Au₂(SeO₃)₂(SeO₄) (space group Cmc2₁), scheme: MBD-FI, parts: layers by HSE06+TS (on r2SCAN+rVV10's structures) => interlayer binding energy at the HSE06+TS level 27.3 meV/Å^2